DFT results

Calculations on p-type conduction in α-strontium monoaluminate with HSE06 with spin–orbit coupling (remark: The holes are so heavy that they may hop rather than move in bands, which the calculation assumes) yield a Seebeck coefficient (1e+18 cm⁻³ doping, 300 K) of 682 μV K⁻¹, a Seebeck coefficient (1e+19 cm⁻³ doping, 300 K) of 484 μV K⁻¹, a Seebeck coefficient (1e+20 cm⁻³ doping, 300 K) of 288 μV K⁻¹ and a Seebeck coefficient (1e+21 cm⁻³ doping, 300 K) of 110 μV K⁻¹.